Computed values

With MACE-MPA-0 (machine-learned potential), we obtain for Ga$_2$Ti$_6$C (space group P$\bar{6}$2m) a cell volume V of 131.6 Å³ and a number of atoms in the cell of 9.

With PBEsol, we obtain for CuBaGe$_3$ (space group Fmm2) a unit cell volume of 409.6 Å³ and a number of formula units Z of 4.